Calculated properties

1. CeNiAl4 (space group Cmcm): r2SCAN meta-GGA unit cell volume 424.1 Å³, number of formula units Z 4
2. monoclinic HfZrTiS6 (space group Cm): rVV10 unit cell volume 393.3 Å³, number of atoms in the cell 18
3. tetragonal Mg2Rh (space group I4/mmm): DFT (PBEsol) unit cell volume (6 atoms) 100.7 Å³
4. orthorhombic Hg3STe2 (space group Cmc2_1): optPBE-vdW unit cell volume (24 atoms) 811.5 Å³
5. hexagonal Mg2Cu7Al12 (space group P-6): r2SCAN meta-GGA unit cell volume (21 atoms) 312.1 Å³
6. monoclinic Rb3LuSc2Po6 (space group C2/m): DFT (PBEsol) (remark: doubtful: it relaxed to a cell whose proportions differ from the given one's by over 8%) unit cell volume 866.7 Å³, number of atoms in the cell 24
7. tetragonal MoIr (space group P4/mmm): optB88-vdW unit cell volume 30.09 Å³, number of formula units Z 1
8. BaTa2O6 (space group P-31m): PET-MAD-S 1.6+D3(BJ) (machine-learned potential) unit cell volume 138.7 Å³, number of atoms in the cell 9
9. orthorhombic Rh2(TeO3)3 (space group Pnma): r2SCAN meta-GGA unit cell volume (Z = 4) 793.5 Å³, volume per atom 14.17 Å³
10. cubic YB12 (yttrium dodecaboride) (space group Fm-3m): r2SCAN meta-GGA unit cell volume 420.2 Å³, number of atoms in the cell 52, volume per atom 8.080 Å³
11. monoclinic VAl (space group Cm): MACE-MPA-0 (machine-learned potential) unit cell volume (Z = 6) 172.3 Å³, volume per atom 14.35 Å³
12. Hf2Cd (space group I4/mmm): RPBE unit cell volume (6 atoms) 135.8 Å³